Within GGA-PBEsol, tetragonal Cu2PtMn (P4/mmm) is found to have a C12 of 154.2 GPa, a C13 of 149.2 GPa, a C33 of 225.8 GPa, a C44 of 106.2 GPa, a max. atomic spin moment m_s of 3.807 μB and an orbital moment m_orb of the most strongly magnetic element of 0.010 μB.